Compound	Space group	Case	Theory	Remark	Result
V7Cu	I4/mmm	-	PBEsol	-	electronic density of states near the Fermi level (within about 0.2 eV) 1.179 states/eV per atom
orthorhombic MgZrCo	No. 63	at 3 GPa	PBEsol	-	electronic density of states near the Fermi level (within about 0.2 eV) 0.691 states/eV per atom
orthorhombic Co$_6$Cu$_2$FeNi	No. 38	lattice fixed to that of Co$_6$Pd$_2$FeNi	PBEsol	-	electronic density of states near the Fermi level (within about 0.2 eV) 0.953 states/eV per atom; spin polarization near E$_F$ -64.11 %; largest single-site spin moment (m$_{max}$) 2.665 μ_B
trigonal Nb$_2$CSe$_2$	No. 164	isolated sheet, 2-layer	vdW-DF-C09	-	electronic density of states near the Fermi level (within about 0.2 eV) 0.195 states/eV per atom
cubic LaYAg$_2$ (110)	No. 225	7.8 Å thick	PBEsol	doubtful	electronic density of states near the Fermi level (within about 0.2 eV) 1.179 states/eV per atom
cubic TaMn	No. 221	-	HSE06	-	electronic density of states near the Fermi level (within about 0.2 eV) 0.169 states/eV per atom; mean Fermi speed 8.793 10⁵ m/s
tetragonal Hf$_2$Ru	No. 139	lattice fixed to that of Nb$_2$Ru	PBEsol	-	electronic density of states near the Fermi level (within about 0.2 eV) 0.796 states/eV per atom; mean Fermi speed 4.113 10⁵ m/s
tetragonal Ba$_3$MgAg$_2$	No. 123	-	HISS	-	electronic density of states near the Fermi level (within about 0.2 eV) 0.886 states/eV per atom
hexagonal BaZrAs$_2$	No. 194	(10-10) biaxial strain, ε = +1%	r2SCAN	-	electronic density of states near the Fermi level (within about 0.2 eV) 0.155 states/eV per atom; elastic strain energy 2.065 meV per atom; mean biaxial stress (tension positive) 1.273 GPa
Pt3Zn4	R-3m	-	PBEsol	-	electronic density of states near the Fermi level (within about 0.2 eV) 0.360 states/eV per atom; modulus of rigidity (Hill average) 35.35 GPa; polycrystalline Young's modulus (Hill) 98.76 GPa; c$_{11}$ 238.8 GPa; c$_{12}$ 143.9 GPa; c$_{13}$ 114.7 GPa
Ti2Pt	I4/mmm	-	HSE06	-	electronic density of states near the Fermi level (within about 0.2 eV) 0.394 states/eV per atom; mean Fermi speed 7.205 10⁵ m/s
TaW2Si6	C222	-	r2SCAN	-	electronic density of states near the Fermi level (within about 0.2 eV) 0.229 states/eV per atom
NbMo3	Immm	-	r2SCAN	-	electronic density of states near the Fermi level (within about 0.2 eV) 0.480 states/eV per atom; mean Fermi speed 7.820 10⁵ m/s
tetragonal ScZrN$_2$	No. 123	-	HSE06	-	electronic density of states near the Fermi level (within about 0.2 eV) 0.184 states/eV per atom; mean Fermi speed 10.47 10⁵ m/s
tetragonal Pb$_2$CdSnTe$_4$	No. 99	(110) biaxial strain, ε = -2.4%	HSE06	-	electronic density of states near the Fermi level (within about 0.2 eV) 0.049 states/eV per atom; elastic strain energy 14.95 meV per atom; mean biaxial stress (tension positive) -3.295 GPa
VWAuPt	Pmmm	on the lattice of VWRhPt	rev-vdW-DF2	-	electronic density of states near the Fermi level (within about 0.2 eV) 0.979 states/eV per atom; mean Fermi speed 3.280 10⁵ m/s